- BeCd$_3$S$_4$ in I$\bar{4}$2m, no. 121: r²SCAN+rVV10 unit cell volume (16 atoms) 348.4 Å³, volume per atom 21.78 Å³
- Ga$_3$AlAs$_2$Bi$_2$ in Cm, no. 8: PET-OMat-S (machine-learned potential) unit cell volume (16 atoms) 453.8 Å³, volume per atom 28.37 Å³
- Rb$_2$FeO$_3$ in C2/c, no. 15: DFT-r2SCAN unit cell volume 402.5 Å³, number of formula units Z 4, volume per atom 16.77 Å³
- cubic Laves phase TaCr$_2$: MACE-MPA-0 (machine-learned potential) unit cell volume (Z = 8) 333.5 Å³
- BaMg2Si2O7 in C2/c: DFT-PBEsol unit cell volume 1256 Å³, number of atoms in the cell 96
- MgTa$_2$Zr in P4mm, no. 99: DFT-PBEsol unit cell volume 77.57 Å³, number of atoms in the cell 4, volume per atom 19.39 Å³
- YTe$_2$ in C2/m, no. 12: DFT-r2SCAN unit cell volume 371.2 Å³, number of atoms in the cell 12
- Ti$_6$Pt$_7$Ga$_{16}$ in Fm$\bar{3}$m, no. 225: DFT-r2SCAN unit cell volume 1833 Å³, number of atoms in the cell 116
- K$_3$ScCl$_6$ in Fm$\bar{3}$m, no. 225: MACE-MPA-0 (machine-learned potential) unit cell volume (Z = 4) 1301 Å³, volume per atom 32.54 Å³
- rhenium monosilicide in P2$_1$3, no. 198: vdW-DF2 unit cell volume 118.2 Å³, number of formula units Z 4
- ZrV$_2$S$_5$ in P$\bar{1}$, no. 2: r²SCAN+rVV10 unit cell volume (64 atoms) 1212 Å³
- TaLiS$_2$ in P6$_3$/mmc, no. 194: DFT-r2SCAN unit cell volume 149.6 Å³, number of atoms in the cell 8, volume per atom 18.70 Å³
- scandium sesquichloride in C2/m, no. 12: r²SCAN+rVV10 unit cell volume (Z = 4) 444.2 Å³
- MnCo$_4$Al in Cmmm, no. 65: DFT-r2SCAN unit cell volume 139.7 Å³, number of formula units Z 2
- Hg$_8$N$_4$ICl$_3$ in P$\bar{3}$m1, no. 164: DFT-PBEsol unit cell volume 424.4 Å³, number of atoms in the cell 16
- pyrite-type iron ditelluride in Pa$\bar{3}$, no. 205: DFT (LDA) unit cell volume (12 atoms) 237.6 Å³